Calculated properties

beta-V2N (P-31m)
functional: DFT-PBEsol
calculated band gap: 0.00 eV

Pd2B(101) on a ScAl3N4(010) [wurtzite (11-20)] substrate
functional: r²SCAN+rVV10
shortest distance across: 2.17 Å
interface dipole: 1.36 eV